Simulation summary

Q: What does DFT (r2SCAN) give for Rh3Cu6InSn2 (C2/m)?
A: The unit cell volume (24 atoms) is 341.1 Å³.

Q: What does DFT (PBEsol) give for RbLiO (P4/nmm) (remark: doubtful)?
A: The unit cell volume (6 atoms) is 97.16 Å³.

Q: What does SevenNet-l3i5 (machine-learned potential) give for Sr2Mn2OSe2F2 (I4/mmm)?
A: The unit cell volume is 341.3 Å³ and the number of formula units Z is 2.

Task: estimate the DFT (r2SCAN) result for Tl2AmP4O12 (I-4).
Answer: unit cell volume 591.3 Å³ and number of atoms in the cell 38